{"compound": "half-Heusler YNiSb", "method": "r2SCAN", "cell volume (Z = 4) [Å³]": 253.7, "volume per atom [Å³]": 21.14}
{"compound": "sodium trisilicate (Na2Si3O7)", "space_group": "No. 15", "method": "r2SCAN", "cell volume (48 atoms) [Å³]": 486.2}
{"compound": "Cs3Co2O5Br", "space_group": "No. 156", "method": "r2SCAN+U", "cell volume (Z = 1) [Å³]": 256.3}
{"compound": "CdHgTe2", "space_group": "No. 8", "method": "PBEsol", "cell volume [Å³]": 549.4, "number of formula units Z": 4}
{"compound": "C15 NbCo2", "space_group": "No. 227", "method": "r2SCAN-L", "cell volume [Å³]": 300.2, "number of atoms in the cell": 24, "volume per atom [Å³]": 12.51}
{"compound": "Al3AsSb2", "space_group": "I-4m2", "method": "PBEsol", "cell volume (12 atoms) [Å³]": 325.0}
{"compound": "ordered Ga0.6Al0.4As", "space_group": "No. 12", "method": "GFN1-xTB (tight binding)", "cell volume (20 atoms) [Å³]": 366.2}
{"compound": "ordered Sn0.6Si0.3Ge0.1", "space_group": "No. 160", "method": "vdW-DF2", "cell volume (hexagonal axes) [Å³]": 981.3, "number of atoms in the cell": 30, "volume per atom [Å³]": 32.71}
{"compound": "HfTaTi2Ge4Si4", "space_group": "No. 21", "method": "PBEsol", "cell volume [Å³]": 365.5, "number of atoms in the cell": 24, "volume per atom [Å³]": 15.23}
{"compound": "NbW3", "space_group": "No. 123", "method": "vdW-DF2", "cell volume (4 atoms) [Å³]": 69.78, "volume per atom [Å³]": 17.44}
{"compound": "Be4Si3C5", "space_group": "No. 119", "method": "r2SCAN", "cell volume [Å³]": 205.2, "number of atoms in the cell": 24, "volume per atom [Å³]": 8.550}
{"compound": "Hf5O9S", "space_group": "No. 2", "method": "r2SCAN", "cell volume [Å³]": 722.4, "number of atoms in the cell": 60}